PtSn<sub>2</sub> (I4/mcm) by hybrid DFT (HSE06) => volume of the conventional unit cell (12 atoms) 250.9 Å³, volume per atom 20.91 Å³
Cu<sub>2</sub>IBr (P-4m2) by GFN1-xTB (tight binding) => volume of the conventional unit cell (4 atoms) 108.6 Å³, volume per atom 27.15 Å³
BAl<sub>6</sub>P<sub>2</sub>As<sub>5</sub> (Imm2) by DFT (r2SCAN) => unit cell volume 582.8 Å³, number of atoms in the cell 28
LaCuOSe (lanthanum copper oxyselenide) (P4/nmm) by BEEF-vdW => unit cell volume 150.0 Å³, number of formula units Z 2
BaMgO<sub>2</sub> (P4/nmm) by vdW-DF3-opt2 => volume of the conventional unit cell 121.6 Å³, number of formula units Z 2
Ga<sub>2</sub>BP<sub>3</sub> (P3m1) by r2SCAN+D3(BJ)-ATM => unit cell volume (6 atoms) 103.2 Å³
CuAl<sub>3</sub>P<sub>2</sub>S<sub>2</sub> (P-4m2) by hybrid DFT (HSE06) => volume of the conventional unit cell (Z = 1) 156.7 Å³
Gd<sub>2</sub>TiN<sub>3</sub> (Immm) by DFT (PBEsol) => unit cell volume 153.7 Å³, number of formula units Z 2, volume per atom 12.81 Å³
CoPt<sub>4</sub>Ni<sub>8</sub> (C2/m) by MACE-MPA-0 (machine-learned potential) => unit cell volume (Z = 2) 326.7 Å³
Ba<sub>6</sub>PtAs<sub>2</sub>N (P2<sub>1</sub>/c) by r2SCAN+rVV10 => unit cell volume 684.0 Å³, number of atoms in the cell 20
TiZrO<sub>4</sub> (C2/m) by rigid-ion Morse (force field) => cell volume 325.1 Å³, number of formula units Z 4
Sr2RuCuZn6 (C2/m) by DFT (r2SCAN) => volume of the unit cell 410.6 Å³, number of atoms in the cell 20
BaHOBr (P6<sub>3</sub>mc) by HSEsol+SOC => unit cell volume (Z = 2) 183.3 Å³
Nb<sub>2</sub>SiB<sub>2</sub> (P4/mbm) by DFT (PBEsol) => unit-cell volume (Z = 2) 113.2 Å³
Cu<sub>4</sub>ZnS<sub>3</sub> (I-4m2) by DFT (r2SCAN) => conventional cell volume (16 atoms) 251.0 Å³, volume per atom 15.69 Å³
NbZrB<sub>2</sub> (Amm2) by DFT (PBEsol) => unit cell volume (Z = 2) 97.52 Å³
In<sub>3</sub>GaAl<sub>2</sub>P<sub>6</sub> (P-4m2) by DFT (r2SCAN) => unit cell volume (12 atoms) 275.3 Å³, volume per atom 22.94 Å³
CdZn<sub>4</sub>Se<sub>5</sub> (I-4m2) by PET-MAD-S 1.6 (machine-learned potential) => cell volume V 477.2 Å³, number of formula units Z 2, volume per atom 23.86 Å³
CmHfTa<sub>3</sub>C<sub>5</sub> (R3m) by hybrid DFT (HSE06) => cell volume (hexagonal axes) 366.3 Å³, number of atoms in the cell 30, volume per atom 12.21 Å³
La<sub>4</sub>Sc<sub>4</sub>Ge<sub>4</sub>CN (Cmmm) by PET-OMAD-S (machine-learned potential) => conventional cell volume (28 atoms) 616.1 Å³, volume per atom 22.00 Å³
Ti<sub>4</sub>RhPd (P4/mmm) by DFT (PBEsol) => volume of the conventional unit cell (Z = 1) 91.18 Å³
NiRhAl<sub>2</sub> (Imm2) by DFT (LDA) => cell volume V (8 atoms) 101.7 Å³
CaAuSb (P6<sub>3</sub>mc) by DFT (r2SCAN) => unit cell volume 150.9 Å³, number of formula units Z 2
In<sub>2</sub>BiTe (Cmcm) by r2SCAN+D4 => cell volume 524.0 Å³, number of atoms in the cell 16